Simulation summary

When a (112)-oriented surface of Ti4Mn2InAl [P-4m2, No. 115] is calculated with DFT (r2SCAN), the surface energy is 1.81 J/m².

We ran hybrid DFT (HSE06) on HgNp2Br8 [C2/m, No. 12] and found that its computed band gap is 0.86 eV.